r2SCAN predicts that LiAg2PSe4 (space group I-4) has a V/N of 24.2 Å3/atom.
PBEsol gives TaRuCo (space group P63/mmc) (at 9 GPa) an electronic density of states near the Fermi level (within about 0.2 eV) of 0.645 states/eV per atom.
r2SCAN+U predicts that Y2Cu2O5 (space group Pnma) has a shear modulus of elasticity of 53 GPa and a Young's modulus of elasticity of 137 GPa.
r2SCAN+rVV10 gives BiCu3O2(SeO3)2I (space group Pmmn) (T = 300 K) a κ-weighted median phonon group velocity for transport along the most conductive direction of 1.6 km/s and a median relaxation time of heat-carrying phonons along the highest-κ direction of 11 ps.